MACE-MPA-0 (machine-learned potential) gives PtPd2NiSi4 (Pm) a cell volume (Z = 1) of 114.0 Å³.

r2SCAN gives RbGa3O5 (Pmma) a cell volume of 219.2 Å³ and a number of formula units Z of 2.

PBEsol predicts that B4SbP3 (P-43m) has a cell volume (Z = 1) of 103.6 Å³.

SCAN+rVV10 gives CO2 (Pbcn) a cell volume (Z = 4) of 158.3 Å³ and a volume per atom of 13.19 Å³.

PBEsol predicts that ordered Ga0.6In0.4P0.8Sb0.2 (Cm) has a cell volume of 472.1 Å³ and a number of atoms in the cell of 20.

LDA predicts that Zr4TiN5 (R-3m) has a cell volume (hexagonal axes) of 334.9 Å³, a number of atoms in the cell of 30 and a volume per atom of 11.16 Å³.

LDA predicts that Y3MnAl3SiGe (P-6) has a cell volume of 165.0 Å³ and a number of formula units Z of 1.

SevenNet-l3i5+D3(BJ) (machine-learned potential) gives Rb2TlPO4 (I-42m) a cell volume (16 atoms) of 313.7 Å³.